First-principles data

## GdBiO2Br2 (P4mm)
r2SCAN+rVV10 results
energy above hull: 3 meV/atom
cohesive energy: 4.83 eV/atom
density: 7.57 g/cm³
formation energy with spin-orbit coupling: -2.171 eV/atom

## SiAlTaOxNy glass (Si:Al:Ta = 69:17:14, O:N = 67:33)
HSE06 results
remark: a learned potential made the glass
theoretical gap with tail states: 3.643 eV

## BiTa7O19 (P-6c2), tantalum self-interstitial (Ta_i)
HSE06 results
transition level above valence band (+5/+3): 3.64 eV
transition level below conduction band (+5/+3): 0.77 eV
transition level above valence band (+3/+1): 3.90 eV
transition level below conduction band (+3/+1): 0.51 eV

## MgGa2GeN4 (I-42m)
HSE06 results
theoretical band gap: 3.4 eV

## Ni2Cu (C2/c)
HSEsol results
remark: doubtful: the cells may be in different spin or electronic states, so their differences needn't come from the stated change
net moment: 0.6 μB/atom

## Sr4Te3 (R-3m), -2% uniaxial strain along [11-20]
PET-MAD-S 1.6 (machine-learned potential) results
lowest optical phonon at the zone centre (negative if imaginary): 37.15 cm⁻¹

## LaZnSnH (P4/nmm)
r2SCAN results
absorption of a small sphere in water (400 to 700 nm): 11 μm²/μm³
absorption of a small sphere in water (700 to 1350 nm): 4.3 μm²/μm³

## LiHBrCl (Cm)
r2SCAN+rVV10 results
nearest neighbours (H–Cl): 1.32 Å
nearest neighbours (H–Br): 2.23 Å
nearest neighbours (Li–Cl): 2.43 Å

## Rb2ReI2Cl4 (C2/m)
HSE06 results
theoretical least direct gap: 2.89 eV

## Sr–Ti–O glass (20 at.% Sr, 20 at.% Ti and 60 at.% O), carbon at an interstitial site (C_i), mean over sites
HSE06 results
remark: this method missed its lab check; a learned potential made the glass; often inside a band
vertical level above valence band (charge +3 to +4): -0.08 eV
vertical level below conduction band (charge +3 to +4): 4.93 eV
vertical level above valence band (charge +2 to +3): -0.16 eV
vertical level below conduction band (charge +2 to +3): 4.96 eV

## CsTlVCl6 (C2)
r2SCAN+U+rVV10 shifted to the HSE06 gap results
refractive index at long wavelengths: 2.03
electronic permittivity: 4.11
refractive index at 589 nm: 2.12
birefringence at long wavelengths: 0.284
birefringence at 589 nm: 0.479
onset of direct absorption at 1 per μm: 1.72 eV

## Sc8AsSe4S3 (R-3m)
r2SCAN results
electrons per atom (filled shells, Sc 3d): 1.9
band centre from the Fermi level (filled shells, Sc 3d): -3.34 eV
electrons per atom (filled shells, As 4s): 1.5
band centre from the Fermi level (filled shells, As 4s): -11.94 eV
electrons per atom (filled shells, As 4p): 4.1
band centre from the Fermi level (filled shells, As 4p): -3.68 eV

## Mg4AuIn (Pmmm)
r2SCAN results
plasma frequency: 6.04 eV
rms Fermi velocity: 9.46 ×10⁵ m/s
resistivity times mean free path: 13.5 ×10⁻¹⁶ Ω m²
lowest plasma frequency: 5.69 eV
highest plasma frequency: 6.40 eV
resistivity times mean free path along best axis: 12.3 ×10⁻¹⁶ Ω m²

## YZrRh (Pmmn)
r2SCAN results
field gradient Vzz (Rh): -13.5 ×10²¹ V/m²
field gradient's asymmetry (Rh): 0.10

## Pd4Ag2Au3 (C2/m)
r2SCAN results
states at the Fermi level per eV per atom of its element (Pd 4d): 0.54
states at the Fermi level per eV per atom of its element (Ag 4d): 0.047
states at the Fermi level per eV per atom of its element (Au 5d): 0.13

## CaCoRhGe2 (I-4m2)
r2SCAN results
bulk modulus: 100 GPa

## Sr2CoGe2O7 (P-421m)
r2SCAN+U results
shear modulus: 34.9 GPa
Young's modulus: 92.2 GPa
Poisson ratio: 0.32
density: 4.57 g/cm³
hydrostatic bulk modulus: 85.0 GPa
universal anisotropy index: 0.21

## Cs2KCuF6 double perovskite
r2SCAN results
mean Bader basin volume (Cs): 33.0 Å³
mean Bader basin volume (K): 17.8 Å³
mean Bader basin volume (Cu): 7.0 Å³
mean Bader basin volume (F): 14.7 Å³

## AgAu2Zn (Immm)
r2SCAN results
theoretical band gap with spin-orbit coupling: 0.00 eV

## FeVAsO6 (P42nm), at 300 K
r2SCAN+U results
lattice thermal conductivity within one 100 nm grain (a): 8.4 W/(m K)
lattice thermal conductivity within one 100 nm grain (b): 8.4 W/(m K)
lattice thermal conductivity within one 100 nm grain (c): 8.6 W/(m K)

## Li3AlN2 (Ia-3), nitrogen on the aluminum site (N_Al), in the growth that favours it most
r2SCAN with HSE06 band edges results
formation energy with Fermi level at valence band top (charge +2): 3.56 eV
formation energy with Fermi level at valence band top (charge +1): 4.30 eV
formation energy with Fermi level at valence band top (charge 0): 5.28 eV
formation energy with Fermi level at valence band top (charge -1): 7.73 eV
formation energy with Fermi level at valence band top (charge -2): 9.84 eV
formation energy with Fermi level at valence band top (charge -3): 13.38 eV

## NbO2 (P21/c), Nb vacancy, in the growth that favours it most
r2SCAN with HSE06 band edges results
formation energy with Fermi level at valence band top (charge -1): 2.53 eV

## Ac3NpO6Cl3 (P63/m)
r2SCAN results
nearest neighbours (Np–O): 2.08 Å
nearest neighbours (Ac–O): 2.54 Å
nearest neighbours (Ac–Cl): 3.11 Å

## Mg2TeSe (P3m1), tellurium monovacancy (V_Te)
r2SCAN+rVV10 with HSE06 band edges results
remark: further charges may be stable
zero phonon line (electron capture at charge +1): 1.38 eV
relaxation energy (electron capture at charge +1): 0.86 eV
mean phonon energy (electron capture at charge +1): 23 meV
lower bound on the Huang Rhys factor (electron capture at charge +1): 37.2
classical barrier to nonradiative capture (electron capture at charge +1): 0.08 eV
emission peak if radiative (electron capture at charge +1): 0.52 eV